{"formula": "KLiTe", "sg": "P-6m2", "case": "carriers: holes", "xc": "PBEsol, with HSE06's band energies", "acoustic-phonon share of the hole resistivity (ρac/ρ) [%]": 5, "hole density-of-states effective mass (HSE06 bands) [m₀]": 1.03}